Calculated properties

Formula; Symmetry; Theory; Result
LaIrGeSi; Cmcm; r²SCAN; "E_above_hull 0.0 meV atom⁻¹; cohesion energy 5.91 eV per atom; electronic DOS g(EF) 0.45 per eV per atom; γ_band 4.28 mJ/(mol K²); crystal density 8.93 g/cm^3; ΔHf (incl. SOC) -1.007 eV per atom"
BaGaPd; P213; r²SCAN; "E_above_hull 0.0 meV atom⁻¹; cohesion energy 3.70 eV per atom; electronic DOS g(EF) 0.64 per eV per atom; γ_band 4.53 mJ/(mol K²); crystal density 6.36 g/cm^3"
BS2Sc4Se; I-4m2; r²SCAN; "E_above_hull 83 meV atom⁻¹; cohesion energy 5.50 eV per atom; electronic DOS g(EF) 0.25 per eV per atom; γ_band 4.64 mJ/(mol K²); crystal density 3.88 g/cm^3"
Cs2Mn3PuF12; C2/m; r2SCAN+U; "E_above_hull 44 meV atom⁻¹; electronic DOS g(EF) 0.38 per eV per atom; γ_band 16.2 mJ/(mol K²); crystal density 4.58 g/cm^3; total DOS at the Fermi energy calculated with SOC 0.37 per eV per atom"